Computed values

AgCuTiTe3 (space group No. 12) by HSE06 with spin–orbit coupling → σ/τ (no doping, third principal direction, T = 300 K) 0.00033 ×10¹⁸ per Ω m s, σ/τ (no doping, third principal direction, T = 600 K) 0.068 ×10¹⁸ per Ω m s, σ/τ (no doping, third principal direction, T = 900 K) 0.47 ×10¹⁸ per Ω m s
TlFeO3 (space group No. 62) by r2SCAN+U → modulus of elasticity in shear 72.5 GPa, Young's modulus of elasticity 192 GPa, Poisson coefficient 0.32, ρ 8.94 g/cm3, incompressibility K 180 GPa, AU 0.12
stannite Cu2BeSnS4, holes by HSE06 with spin–orbit coupling → Seebeck coefficient at 900 K and a carrier concentration of 1e+18 cm⁻³ 696 μV/K, Seebeck coefficient at 900 K and a carrier concentration of 1e+19 cm⁻³ 510 μV/K, Seebeck coefficient at 900 K and a carrier concentration of 1e+20 cm⁻³ 317 μV/K, Seebeck coefficient at 900 K and a carrier concentration of 1e+21 cm⁻³ 156 μV/K
FeTe3O7Cl (space group P21/c) by r2SCAN+U+rVV10 → per-atom electron population of the occupied Cl(3p) states 5.6, occupied Cl 3p band center relative to the valence band maximum -1.13 eV, per-atom electron population of the occupied O(2p) states 5.0, occupied O 2p band center relative to the valence band maximum -2.94 eV
uranyl metaborate (space group No. 15), evaluated at temperature T = 300 K by r2SCAN+rVV10 → median group speed of heat-carrying modes in the direction of best heat conduction 3.6 km s⁻¹
AuAg2 (space group No. 12), -1.5% (001) biaxial strain by DFT-PBEsol → D(E) averaged from about 0.2 eV below to about 0.2 eV above EF 0.261 states/eV per atom, strain energy 3.809 meV/atom, average in-plane stress (σxx + σyy)/2 (tensile > 0) -2.684 GPa
iron trigallide (space group No. 136), (1 1 1) slab, ISPIN = 1 by DFT-r2SCAN → surface energy σ 1.39 J/m²
CaAg2GaGe (space group No. 107) by DFT-r2SCAN → mean atomic volume 20.4 A^3/atom
RbNaZn2P2 (space group No. 164) by DFT-PBEsol → elastic tensor component C13 12.98 GPa, elastic tensor component C33 45.74 GPa, elastic tensor component C44 18.10 GPa, νH 0.219, longitudinal wave velocity of the polycrystalline aggregate 4.668 km s⁻¹, transverse elastic wave velocity in the polycrystal 2.799 km s⁻¹
Bi2CoSnO6 (space group P21/c) by r2SCAN+U shifted to the HSE06 gap → direct absorption edge (α = 1 μm⁻¹) 3.87 eV, theoretical E_onset − Eg 0.08 eV, direct absorption edge (α = 10 μm⁻¹) 4.16 eV, direct-transition absorption coefficient α(589 nm) 0.00 per μm, theoretical maximum power conversion efficiency of a 0.5 μm thick solar cell from direct absorption 0.1 %
ZnInGa2 (space group No. 123) by DFT-r2SCAN → formation energy from the elements 0.12 eV/atom
RbNa2Au3P2 (space group No. 166) by DFT-r2SCAN → hull distance 13 meV/atom, atomization energy per atom 3.01 eV/atom, ρ 6.81 g/cm3, E_form (SOC) -0.516 eV/atom
C10H12N6O (space group C2/c) by r2SCAN+rVV10 → minimum C–H interatomic distance 1.09 Å, minimum C–N interatomic distance 1.16 Å, minimum O–N interatomic distance 1.26 Å
HZO (space group No. 4), missing O atom, at (0.43, 0.14, 0.37), Wyckoff 2a by DD-RSH-CAM (remark: further charges may be stable) → (+2/+1) thermodynamic transition level above the valence band edge 4.25 eV, (+2/+1) thermodynamic transition level below the conduction band edge 2.48 eV, (+1/0) thermodynamic transition level above the valence band edge 4.76 eV, (+1/0) thermodynamic transition level below the conduction band edge 1.98 eV, (0/-2) thermodynamic transition level above the valence band edge 5.73 eV, (0/-2) thermodynamic transition level below the conduction band edge 1.01 eV
antifluorite disodium oxide, electrons by HSE06 with spin–orbit coupling → Seebeck coefficient at 900 K and a carrier concentration of 1e+18 cm⁻³ -511 μV/K, Seebeck coefficient at 900 K and a carrier concentration of 1e+19 cm⁻³ -315 μV/K, Seebeck coefficient at 900 K and a carrier concentration of 1e+20 cm⁻³ -138 μV/K
Fe3Pd (space group No. 71) by DFT (LDA) → magnetic moment 2.10 μB per atom
Zr3C2N (space group No. 164) by DFT-r2SCAN → modulus of elasticity in shear 182 GPa, Young's modulus of elasticity 436 GPa
TiPdZnIn (space group No. 216) by DFT-r2SCAN → per-atom electron population of the occupied Ti(3d) states 3.0, Ti 3d-band center vs. EF (occupied states) -2.02 eV, per-atom electron population of the occupied Pd(4d) states 9.3, Pd 4d-band center vs. EF (occupied states) -3.94 eV, per-atom electron population of the occupied Zn(3d) states 9.9, Zn 3d-band center vs. EF (occupied states) -8.11 eV
Ti3Ga2N2 (space group No. 194), (10-10) slab by DFT-r2SCAN → surface energy σ 1.59 J/m²
Zr3NiN (space group No. 63) by DFT (LDA) → D(E) averaged from about 0.4 eV below to about 0.4 eV above EF 0.625 states/eV per atom
LaNi3B (space group Imma) by DFT-r2SCAN → PDOS(EF) of lanthanum 5d orbitals per eV per atom of La 0.56, PDOS(EF) of lanthanum 4f orbitals per eV per atom of La 0.051, PDOS(EF) of nickel 3d orbitals per eV per atom of Ni 0.39, PDOS(EF) of boron 2p orbitals per eV per atom of B 0.44
Cu5Zn5Ga2 (space group No. 166) by DFT-r2SCAN → ρλ product along the least favorable axis 15.4 ×10⁻¹⁶ Ω m²
NiTeSe4 (space group No. 2) by r2SCAN+rVV10 → lowest zone-center optical phonon frequency (negative if imaginary) 64.80 cm^-1
HgAu2Te2 (space group No. 12) by r2SCAN+rVV10 shifted to the HSE06 gap → long-wavelength index of refraction 3.91, optical permittivity ε_opt 15.3, index of refraction n for 589 nm light 4.40, long-wavelength birefringence 1.447, optical anisotropy Δn (589 nm) 0.449, direct absorption edge (α = 1 μm⁻¹) 1.01 eV